First-principles data

Fe2Rh (P-3m1) | r²SCAN | unit cell volume (Z = 2): 77.28 Å³ | volume per atom: 12.88 Å³
Rh2ZnPdBi8 (Pmmm) | r²SCAN | cell volume: 313.0 Å³ | number of formula units Z: 1 | volume per atom: 26.08 Å³
V2Cr3 (I4/mmm) | MACE-MPA-0 (machine-learned potential) | unit-cell volume: 123.7 Å³ | number of formula units Z: 2 | volume per atom: 12.37 Å³
Ba2HgGe (Fm-3m) | r2SCAN+rVV10 | conventional cell volume (16 atoms): 535.7 Å³